Computed values

According to r²SCAN+rVV10, C5H2BrI2N (space group Pnma) has an electrons per atom (filled shells, I 5p) of 4.8, a band centre from the valence band top (filled shells, I 5p) of -1.55 eV, an electrons per atom (filled shells, Br 4p) of 5.0 and a band centre from the valence band top (filled shells, Br 4p) of -2.55 eV.